Calculated properties

According to r2SCAN+rVV10, the (2 1 0) surface of luzonite-type In3GaAs4 (P-43m, cubic) (As termination above 2 In, from the bulk band edges) has a surface IP of 4.83 eV. At the r²SCAN level, Rh5In4Ga (P4/mmm) shows a lightness in the CIE L*a*b* color space of 74, a CIELAB a* of 1, a colour coordinate b* of 2 and a metric chroma C*ab of 2. According to r2SCAN with HSE06 band edges, a beryllium vacancy defect in Zn2BeO3 (Imm2, orthorhombic) (in the growth that favours it most) has a defect formation energy at the valence band maximum (q = -1) of 4.94 eV and a defect formation energy at the valence band maximum (q = -2) of 6.79 eV. At the r²SCAN level, fergusonite LuNbO4 (C2/c) shows a volume per atom of 11.9 Å3/atom.